First-principles data

According to DFT (r2SCAN), orthorhombic UPtCsO$_{6}$ (space group Imma) has an average QTAIM atomic volume of Cs of 37.8 Å^3, an average QTAIM atomic volume of Pt of 11.7 Å^3, an average QTAIM atomic volume of U of 14.2 Å^3 and an average QTAIM atomic volume of O of 14.6 Å^3.
According to DFT (r2SCAN), ZrPd4Sb (space group Cmmm) has an average QTAIM atomic volume of Zr of 12.9 Å^3, an average QTAIM atomic volume of Pd of 17.3 Å^3 and an average QTAIM atomic volume of Sb of 18.4 Å^3.
At the DFT (r2SCAN) level, cubic AlBe$_{4}$Pd (space group F$\bar{4}$3m) shows an average QTAIM atomic volume of Pd of 23.6 Å^3, an average QTAIM atomic volume of Be of 3.1 Å^3 and an average QTAIM atomic volume of Al of 7.6 Å^3.
According to r2SCAN+U, monoclinic MnTiP$_{2}$O$_{8}$ (space group P2$_{1}$/m) has an average QTAIM atomic volume of Mn of 10.3 Å^3, an average QTAIM atomic volume of Ti of 7.2 Å^3, an average QTAIM atomic volume of P of 2.8 Å^3 and an average QTAIM atomic volume of O of 15.3 Å^3.
At the r2SCAN+U+rVV10 level, tetragonal MnTl$_{2}$Br$_{4}$Cl (space group P4/mmm) shows an average QTAIM atomic volume of Tl of 31.9 Å^3, an average QTAIM atomic volume of Mn of 10.1 Å^3, an average QTAIM atomic volume of Br of 34.8 Å^3 and an average QTAIM atomic volume of Cl of 25.4 Å^3.
According to DFT (r2SCAN), tetragonal Al$_{3}$InAu$_{4}$Sr$_{2}$ (space group P$\bar{4}$m2) has an average QTAIM atomic volume of Sr of 18.9 Å^3, an average QTAIM atomic volume of Au of 32.2 Å^3, an average QTAIM atomic volume of In of 21.6 Å^3 and an average QTAIM atomic volume of Al of 10.9 Å^3.
According to DFT (r2SCAN), orthorhombic Au$_{2}$LaCa$_{3}$ (space group Pmc2$_{1}$) has an average QTAIM atomic volume of Ca of 17.4 Å^3, an average QTAIM atomic volume of La of 32.8 Å^3 and an average QTAIM atomic volume of Au of 48.2 Å^3.
At the DFT (r2SCAN) level, NaGd2OsO6 (space group P21/c) shows an average QTAIM atomic volume of Na of 7.0 Å^3, an average QTAIM atomic volume of Gd of 14.5 Å^3, an average QTAIM atomic volume of Os of 10.5 Å^3 and an average QTAIM atomic volume of O of 13.1 Å^3.
At the DFT (r2SCAN) level, monoclinic InPdCa$_{4}$ (space group C2/c) shows an average QTAIM atomic volume of Ca of 18.7 Å^3, an average QTAIM atomic volume of Pd of 39.9 Å^3 and an average QTAIM atomic volume of In of 68.2 Å^3.
According to DFT (r2SCAN), monoclinic CuBa$_{2}$Si$_{2}$O$_{7}$ (space group C2/c) has an average QTAIM atomic volume of Ba of 25.1 Å^3, an average QTAIM atomic volume of Cu of 11.8 Å^3, an average QTAIM atomic volume of Si of 2.8 Å^3 and an average QTAIM atomic volume of O of 16.1 Å^3.
According to DFT (r2SCAN), tetragonal ordered MgIn$_{0.25}$Ga$_{0.75}$ (space group P4/mmm) has an average QTAIM atomic volume of Mg of 6.9 Å^3, an average QTAIM atomic volume of In of 36.0 Å^3 and an average QTAIM atomic volume of Ga of 31.7 Å^3.
According to DFT (r2SCAN), orthorhombic Pd$_{3}$W (space group Pmmn) has an average QTAIM atomic volume of W of 14.0 Å^3 and an average QTAIM atomic volume of Pd of 15.1 Å^3.
At the r2SCAN+rVV10 level, orthorhombic ThPoSe (space group Pnma) shows an average QTAIM atomic volume of Th of 22.6 Å^3, an average QTAIM atomic volume of Po of 37.4 Å^3 and an average QTAIM atomic volume of Se of 27.5 Å^3.
According to DFT (r2SCAN), tetragonal PtCoFe$_{2}$ (space group P4/mmm) has an average QTAIM atomic volume of Fe of 10.5 Å^3, an average QTAIM atomic volume of Co of 12.0 Å^3 and an average QTAIM atomic volume of Pt of 17.8 Å^3.
According to r2SCAN+rVV10, orthorhombic ZnYRbS$_{3}$ (space group Cmcm) has an average QTAIM atomic volume of Rb of 27.4 Å^3, an average QTAIM atomic volume of Y of 14.1 Å^3, an average QTAIM atomic volume of Zn of 12.9 Å^3 and an average QTAIM atomic volume of S of 32.3 Å^3.
According to DFT (r2SCAN), cubic YNaFr$_{2}$F$_{6}$ (space group Fm$\bar{3}$m) has an average QTAIM atomic volume of Fr of 36.0 Å^3, an average QTAIM atomic volume of Na of 8.7 Å^3, an average QTAIM atomic volume of Y of 12.1 Å^3 and an average QTAIM atomic volume of F of 16.4 Å^3.
According to r2SCAN+rVV10, Y8AuGe3Te4 (space group R-3m) has an average QTAIM atomic volume of Y of 16.6 Å^3, an average QTAIM atomic volume of Au of 36.3 Å^3, an average QTAIM atomic volume of Ge of 35.7 Å^3 and an average QTAIM atomic volume of Te of 40.4 Å^3.
According to DFT (r2SCAN), cubic GaNbCo$_{2}$ (space group Fm$\bar{3}$m) has an average QTAIM atomic volume of Co of 12.9 Å^3, an average QTAIM atomic volume of Nb of 13.1 Å^3 and an average QTAIM atomic volume of Ga of 13.0 Å^3.
At the DFT (r2SCAN) level, tetragonal Sn$_{4}$Au$_{3}$RhBa$_{2}$ (space group P$\bar{4}$m2) shows an average QTAIM atomic volume of Ba of 26.7 Å^3, an average QTAIM atomic volume of Rh of 23.9 Å^3, an average QTAIM atomic volume of Au of 27.8 Å^3 and an average QTAIM atomic volume of Sn of 23.9 Å^3.
At the DFT (r2SCAN) level, tetragonal Au$_{4}$ScLa (space group P4/mmm) shows an average QTAIM atomic volume of La of 20.1 Å^3, an average QTAIM atomic volume of Sc of 10.8 Å^3 and an average QTAIM atomic volume of Au of 23.7 Å^3.
At the DFT (r2SCAN) level, orthorhombic Au$_{3}$Ba$_{2}$Ge (space group Pmm2) shows an average QTAIM atomic volume of Ba of 26.7 Å^3, an average QTAIM atomic volume of Au of 30.1 Å^3 and an average QTAIM atomic volume of Ge of 25.6 Å^3.
At the r2SCAN+U level, monoclinic Cr$_{2}$MgGe$_{4}$O$_{12}$ (space group C2) shows an average QTAIM atomic volume of Mg of 5.1 Å^3, an average QTAIM atomic volume of Cr of 7.9 Å^3, an average QTAIM atomic volume of Ge of 7.6 Å^3 and an average QTAIM atomic volume of O of 14.4 Å^3.
At the r2SCAN+rVV10 level, monoclinic Pt$_{2}$Ba$_{3}$Sb$_{4}$ (space group C2/m) shows an average QTAIM atomic volume of Ba of 27.7 Å^3, an average QTAIM atomic volume of Pt of 27.8 Å^3 and an average QTAIM atomic volume of Sb of 32.8 Å^3.
According to r2SCAN+rVV10, monoclinic Bi$_{2}$Sr$_{6}$AsN (space group P2$_{1}$/c) has an average QTAIM atomic volume of Sr of 22.2 Å^3, an average QTAIM atomic volume of Bi of 65.9 Å^3, an average QTAIM atomic volume of As of 43.0 Å^3 and an average QTAIM atomic volume of N of 23.2 Å^3.